Calculated properties

GaCuYCa (F-43m, no. 216); r²SCAN; DOS at the Fermi level 0.61 per eV per atom